Calculations on PbZnNa2SeS3 in Cm with PET-OMAD-S (machine-learned potential) yield an isotropic shear modulus μ (Hill approximation) of 5.79 GPa, an aggregate Young's modulus Y (VRH) of 16.44 GPa, a Poisson's ratio from the Hill-averaged bulk and shear moduli of 0.419, an isotropic aggregate VP of 3.259 km/s, a shear sound speed (polycrystalline) of 1.217 km/s and a θD^el of 138.5 K.